Computed values

- Sr2RuBiO6 in Fm-3m: PBEsol (remark: not the ground state) unit cell volume (40 atoms) 582.3 Å³, volume per atom 14.56 Å³
- tantalum disilicide in Cmcm: LDA unit cell volume 173.5 Å³, number of formula units Z 4
- BaPbSn2O6 in Pmm2: PBE+D3(BJ) unit cell volume 143.9 Å³, number of atoms in the cell 10
- RbCu3Cl4 in I222: r²SCAN unit cell volume (Z = 2) 398.1 Å³